## Ca4Sb2S (space group I4/mmm)
r2SCAN + SOC results
spin-orbit split-off energy: 0.53 eV
hole-band spin splitting: 0.00 meV
α (VB spin splitting): 0.00 eV Å
conduction-electron spin splitting: 0.00 meV
k-linear conduction-band spin-splitting coefficient: 0.00 eV Å

## cubic magnesium fluorozirconate
r2SCAN + SOC results
spin-orbit split-off energy: 0.032 eV
hole-band spin splitting: 0.00 meV
α (VB spin splitting): 0.00 eV Å
conduction-band split-off energy: 0.11 eV
conduction-electron spin splitting: 0.00 meV

## K2NaSbSe4 (space group I-42m)
r2SCAN + SOC results
spin-orbit split-off energy: 0.20 eV
hole-band spin splitting: 0.00 meV
α (VB spin splitting): 0.09 eV Å
conduction-electron spin splitting: 0.00 meV

## BeIn2Se4 (space group I-4)
r2SCAN + SOC results
spin-orbit split-off energy: 0.37 eV
hole-band spin splitting: 0.00 meV
α (VB spin splitting): 0.08 eV Å
conduction-electron spin splitting: 0.00 meV
k-linear conduction-band spin-splitting coefficient: 0.10 eV Å